{"formula": "manganese metagermanate ilmenite", "xc": "PET-OMat-S (machine-learned potential)", "volume of the conventional unit cell (hexagonal axes, 30 atoms) [Å³]": 328.2, "volume per atom [Å³]": 10.94}
{"formula": "GdAgO", "sg": "P4/nmm, #129", "xc": "SOGGA", "volume of the conventional unit cell (6 atoms) [Å³]": 109.0}
{"formula": "LuTeH", "sg": "P-6m2", "xc": "HSE06 hybrid DFT", "volume of the conventional unit cell [Å³]": 55.12, "number of atoms in the cell": 3}
{"formula": "rock salt calcium monoselenide", "xc": "DFT (PBEsol)", "volume of the conventional unit cell [Å³]": 202.1, "number of formula units Z": 4, "volume per atom [Å³]": 25.26}
{"formula": "hP12-tungsten diboride", "xc": "r2SCAN meta-GGA", "volume of the conventional unit cell [Å³]": 109.6, "number of atoms in the cell": 12}
{"formula": "GaTeI", "sg": "Pnnm, #58", "xc": "r2SCANh", "volume of the conventional unit cell [Å³]": 454.6, "number of formula units Z": 4, "volume per atom [Å³]": 37.88}
{"formula": "C7H10CuO10", "sg": "P-1, #2", "xc": "r2SCAN+rVV10", "volume of the conventional unit cell [Å³]": 482.7, "number of formula units Z": 2, "volume per atom [Å³]": 8.620}
{"formula": "Cs3SO4H", "sg": "P-43m, #215", "xc": "DFT (PBEsol)", "volume of the conventional unit cell [Å³]": 208.3, "number of formula units Z": 1, "volume per atom [Å³]": 23.15}
{"formula": "ZnBeTe2", "sg": "Pmc21, #26", "xc": "r2SCAN+rVV10", "volume of the conventional unit cell [Å³]": 201.3, "number of atoms in the cell": 8}
{"formula": "Ca2Rh2Al", "sg": "Immm, #71", "xc": "r2SCAN meta-GGA", "volume of the conventional unit cell (10 atoms) [Å³]": 204.3}
{"formula": "HgSnS2", "sg": "P4/mmm", "xc": "DFT-LDA", "volume of the conventional unit cell (4 atoms) [Å³]": 84.57}
{"formula": "IrAl2Ge3", "sg": "I4cm", "xc": "DFT (PBEsol)", "volume of the conventional unit cell [Å³]": 407.8, "number of atoms in the cell": 24, "volume per atom [Å³]": 16.99}
{"formula": "HgGaSbSe", "sg": "R3m, #160", "xc": "PBEsol+D3(BJ)", "volume of the conventional unit cell (hexagonal axes) [Å³]": 331.8, "number of atoms in the cell": 12}
{"formula": "Rh6BeAl5", "sg": "P4/mmm, #123", "xc": "r2SCAN meta-GGA", "volume of the conventional unit cell (Z = 1) [Å³]": 153.4}
{"formula": "ScOI (scandium oxyiodide)", "sg": "Pmmn, #59", "xc": "r2SCAN+D3(BJ)", "volume of the conventional unit cell [Å³]": 138.4, "number of atoms in the cell": 6, "volume per atom [Å³]": 23.07}
{"formula": "ZrTiB4", "sg": "P6/mmm, #191", "xc": "PET-MAD-S 1.6 (machine-learned potential)", "volume of the conventional unit cell [Å³]": 56.49, "number of formula units Z": 1}
{"formula": "MnO", "sg": "P42/mmc", "xc": "r2SCAN meta-GGA", "volume of the conventional unit cell (Z = 2) [Å³]": 46.73}
{"formula": "KCl3", "sg": "P4/mmm", "xc": "r2SCAN meta-GGA", "volume of the conventional unit cell [Å³]": 148.1, "number of formula units Z": 1}
{"formula": "Ba3SrAu2O4Br2", "sg": "Cm", "xc": "SevenNet-l3i5 (machine-learned potential)", "volume of the conventional unit cell [Å³]": 644.5, "number of formula units Z": 2, "volume per atom [Å³]": 26.85}
{"formula": "K2HgBrCl3", "sg": "Cm, #8", "xc": "r2SCAN meta-GGA", "volume of the conventional unit cell (Z = 2) [Å³]": 423.3}
{"formula": "K2LiBi", "sg": "Cmcm, #63", "xc": "MS0", "volume of the conventional unit cell [Å³]": 597.6, "number of atoms in the cell": 16}
{"formula": "SmTi2AlN", "sg": "P4/mmm, #123", "xc": "DFT (PBEsol)", "volume of the conventional unit cell (5 atoms) [Å³]": 82.01}
{"formula": "NaTlIn2Se4", "sg": "I422, #97", "xc": "r2SCAN+rVV10", "volume of the conventional unit cell [Å³]": 424.2, "number of atoms in the cell": 16}
{"formula": "LaMg2In", "sg": "P4/mmm, #123", "xc": "r2SCAN meta-GGA", "volume of the conventional unit cell [Å³]": 109.5, "number of formula units Z": 1}